{"compound": "ThSbTe", "space_group": "P4/nmm", "method": "r²SCAN+rVV10", "unit-cell volume (Z = 2) [Å³]": 179.6}
{"compound": "wurtzite LiF", "space_group": "P63mc", "method": "PBEsol", "unit-cell volume (4 atoms) [Å³]": 39.91}
{"compound": "Hf2 Pt1 S8 Zr1", "space_group": "P-1, No. 2", "method": "PET-OMat-S+D3(BJ) (machine-learned potential)", "unit-cell volume [Å³]": 248.6, "number of formula units Z": 1, "volume per atom [Å³]": 20.72}
{"compound": "Cd2 Mg1 S2 Se1", "space_group": "P3m1, No. 156", "method": "LDA", "unit-cell volume (6 atoms) [Å³]": 145.2, "volume per atom [Å³]": 24.21}
{"compound": "vacancy-ordered double perovskite K2SnBr6", "space_group": "Fm-3m, No. 225", "method": "PBEsol", "unit-cell volume (36 atoms) [Å³]": 1164}
{"compound": "wurtzite InSb", "space_group": "P63mc, No. 186", "method": "PBEsol", "unit-cell volume (Z = 2) [Å³]": 138.1}
{"compound": "Ag1 Al4 Ga2 Hf4 Zn1", "space_group": "P-1, No. 2", "method": "PBE", "unit-cell volume [Å³]": 208.1, "number of formula units Z": 1, "volume per atom [Å³]": 17.34}
{"compound": "O4 Sb1 Sc1", "space_group": "I-4, No. 82", "method": "SevenNet-l3i5 (machine-learned potential)", "unit-cell volume (Z = 2) [Å³]": 326.3}